[DFT (r2SCAN)] Pd₄Sr₂Ge₃P [P-4m2, No. 115]: mean Bader basin volume (Sr) = 18.0 Å³, mean Bader basin volume (Pd) = 20.8 Å³, mean Bader basin volume (Ge) = 18.8 Å³, mean Bader basin volume (P) = 19.5 Å³
[r2SCAN+rVV10] GaMgAg₂Te₄ [I-4, No. 82]: plasma frequency = 2.33 eV, rms Fermi velocity = 3.05 ×10⁵ m/s, resistivity times mean free path = 30.1 ×10⁻¹⁶ Ω m², lowest plasma frequency = 2.29 eV, highest plasma frequency = 2.39 eV, resistivity times mean free path along best axis = 29.5 ×10⁻¹⁶ Ω m²
[r2SCAN + spin-orbit coupling] CdK₄As₂ [R-3m, No. 166] (remark: The undoped crystal's own electrons and holes change the coefficient by 10 μV/K or more up to 10¹⁹ per cm³ at 900 K, and the second set's often at heavier doping and lower temperature too. Those values, of which some even have their sign reversed, hang on the gap, and on giving electrons and holes the same relaxation time. r2SCAN usually makes a gap too narrow. HSE06 gives these bands a gap of 1.28 eV): undoped carriers of each sign (600 K) = 7.2e+15 per cm³, undoped carriers of each sign (900 K) = 3.3e+17 per cm³
[hybrid DFT (HSE06)] SnTi₂CaO₆ [Amm2, No. 38]: calculated band gap = 2.78 eV
[r2SCAN+U+rVV10] CrCaKCl₆ [P-31c, No. 163]: other spins edge below the valence band top = 0.27 eV, other spins edge above the conduction band bottom = 1.31 eV
[DFT (r2SCAN)] cubic yttrium sesquioxide, complex formed by an yttrium vacancy and a silicon substitutional on yttrium (remark: the host may rearrange around Si_Y–v_Y(-4); Si_Y–v_Y(-4) may not be converged): transition level above valence band (-2/-4) = 4.55 eV
[r2SCAN+U] DyFeO3 [Pnma], at 300 K: lattice thermal conductivity = 5.6 W/(m K), isotopically pure lattice thermal conductivity = 5.6 W/(m K), lattice thermal conductivity in 100 nm grains = 3.6 W/(m K), lattice thermal diffusivity = 1.9 mm²/s, isochoric heat capacity = 2.93 MJ/(m³ K), heat capacity weighted anharmonic linewidth percent of frequency = 2.4
[DFT (r2SCAN)] Pd₅Mn₃ [P4/mmm, No. 123]: elastic constant (C11) = 231 GPa, elastic constant (C12) = 76.7 GPa, elastic constant (C13) = 133 GPa, elastic constant (C33) = 203 GPa, elastic constant (C44) = 91.4 GPa, elastic constant (C66) = 52.0 GPa
[PBEsol+SOC] Si2Ge3C [Imm2], +0.75% shear strain between [010] and [100]: density of states within about 0.2 eV of the Fermi level = 0.044 states/eV per atom
[DFT (r2SCAN)] NbLa₃O₇ [Cmcm, No. 63]: energy above hull = 0.0 meV/atom, cohesive energy = 7.04 eV/atom, density = 6.27 g/cm³
[DFT (r2SCAN)] La12Co6In [Im-3]: net magnetic moment = 0.04 μB/atom
[DFT (r2SCAN)] molybdic anhydride [Pc, No. 7]: strongest Raman line = 796 cm-1, strongest Raman line percent of area = 16, strongest Raman line efficiency = 2600 ×10⁻⁹ per cm per sr, total Raman efficiency = 16000 ×10⁻⁹ per cm per sr, mean electronic permittivity = 5.26; vs measured: MoO3 (Pnma): electronic permittivity 5.7